Calculated properties

La2Ir4GaGe3 [P-4m2] / r2SCAN meta-GGA / volume of the conventional unit cell 187.0 Å³ / number of atoms in the cell 10
monoclinic YHSe$_{2}$ [P2$_{1}$/m] / rVV10 / volume of the conventional unit cell 194.8 Å³ / number of atoms in the cell 8
orthorhombic BaPdBi$_{2}$ [Cmcm] / r2SCAN meta-GGA / volume of the conventional unit cell (Z = 4) 498.2 Å³
Mg2NH [R-3m] / PET-MAD-S 1.6+D3(BJ) (machine-learned potential) / volume of the conventional unit cell (hexagonal axes) 152.1 Å³ / number of formula units Z 3
hexagonal GaGe$_{3}$N$_{5}$ [P$\bar{6}$] / r2SCAN meta-GGA / volume of the conventional unit cell (Z = 3) 340.2 Å³
monoclinic TaPd$_{6}$Ag$_{3}$ [P2$_{1}$/m] / r2SCAN meta-GGA / volume of the conventional unit cell (20 atoms) 317.6 Å³
tetragonal Hf$_{8}$Ir$_{2}$AgAu [I4/mmm] / HSE06 hybrid DFT / volume of the conventional unit cell 473.8 Å³ / number of formula units Z 2
orthorhombic TbB [Cmcm] / r2SCAN+rVV10 / volume of the conventional unit cell 146.3 Å³ / number of atoms in the cell 8
trigonal ZnCd$_{2}$SSe$_{2}$ [P3m1] / PET-MAD-S 1.6 (machine-learned potential) / volume of the conventional unit cell 123.6 Å³ / number of atoms in the cell 6 / volume per atom 20.60 Å³
KNaLiAu₃P₂ [R3m] / DFT (PBEsol) / volume of the conventional unit cell (hexagonal axes) 520.2 Å³ / number of atoms in the cell 24
cubic Ti$_{3}$Sn [Pm$\bar{3}$n] / MACE-MPA-0 (machine-learned potential) / volume of the conventional unit cell 142.9 Å³ / number of atoms in the cell 8
triclinic KCo$_{2}$PdCl$_{8}$ [P$\bar{1}$] / r2SCAN+U+rVV10 / volume of the conventional unit cell 286.4 Å³ / number of formula units Z 1
monoclinic Li$_{3}$Ca$_{2}$SbO$_{6}$ [C2/m] / r2SCAN+rVV10 / volume of the conventional unit cell 274.3 Å³ / number of atoms in the cell 24
rhombohedral ordered In$_{0.25}$Ga$_{0.75}$P [R3m] / HSE06 hybrid DFT / volume of the conventional unit cell (hexagonal axes) 520.5 Å³ / number of atoms in the cell 24 / volume per atom 21.69 Å³
MgTaO3 [Pm-3m] / SevenNet-0 (machine-learned potential) / volume of the conventional unit cell 64.21 Å³ / number of formula units Z 1
trigonal Hf$_{3}$S$_{3}$Se$_{2}$Te [P3m1] / vdW-DF3-opt2 / volume of the conventional unit cell 216.1 Å³ / number of atoms in the cell 9 / volume per atom 24.01 Å³
monoclinic ZrCl$_{4}$ [P2/c] / PBE0 / volume of the conventional unit cell (10 atoms) 351.0 Å³
trigonal Ca$_{5}$Nb$_{4}$O$_{15}$ [P$\bar{3}$c1] / r2SCAN meta-GGA / volume of the conventional unit cell (Z = 2) 604.8 Å³
Mn2Ta5 [I4/mmm] / r2SCAN meta-GGA / volume of the conventional unit cell (Z = 2) 238.2 Å³
monoclinic SnIrBr$_{5}$ [C2/m] / r2SCAN meta-GGA / volume of the conventional unit cell 968.0 Å³ / number of atoms in the cell 28
monoclinic RbAuI$_{2}$Cl$_{2}$ [P2$_{1}$/c] / r2SCAN+rVV10 / volume of the conventional unit cell 461.8 Å³ / number of atoms in the cell 12
orthorhombic Na$_{3}$TlF$_{6}$ [Pna2$_{1}$] / r2SCAN meta-GGA / volume of the conventional unit cell 540.8 Å³ / number of formula units Z 4
rhombohedral Ta$_{2}$Fe$_{3}$Mn [R$\bar{3}$m] / HSEsol / volume of the conventional unit cell (hexagonal axes, Z = 3) 249.1 Å³ / volume per atom 13.84 Å³
tetragonal Sr$_{3}$RuFe$_{2}$O$_{9}$ [P4/mmm] / DFT (PBEsol) / volume of the conventional unit cell (15 atoms) 169.9 Å³ / volume per atom 11.32 Å³
In2TeO6 [P42/mnm] / HSE06 hybrid DFT / volume of the conventional unit cell (Z = 2) 221.2 Å³
cubic WF$_{3}$ [Im$\bar{3}$] / r2SCAN+U / volume of the conventional unit cell (Z = 8) 498.2 Å³ / volume per atom 15.57 Å³
monoclinic Ta$_{4}$Co$_{6}$RuCu [Cm] / DFT (PBEsol) / volume of the conventional unit cell 305.4 Å³ / number of atoms in the cell 24
Bi₂AlHf₆ [P6̄2m] / r2SCAN meta-GGA / volume of the conventional unit cell (9 atoms) 200.1 Å³
bcc Fe [Im-3m] / PW91 / volume of the conventional unit cell (2 atoms) 22.93 Å³ / volume per atom 11.46 Å³
rhombohedral Zr$_{2}$Ti$_{2}$Mo$_{3}$N$_{7}$ [R3m] / PET-OMat-S (machine-learned potential) / volume of the conventional unit cell (hexagonal axes) 442.1 Å³ / number of formula units Z 3
orthorhombic ZrMnSn [Pnma] / r2SCAN meta-GGA / volume of the conventional unit cell 241.7 Å³ / number of atoms in the cell 12
trigonal Ni$_{8}$Li$_{3}$Cu [P$\bar{3}$m1] / HSE06 hybrid DFT (remark: doubtful) / volume of the conventional unit cell 137.9 Å³ / number of atoms in the cell 12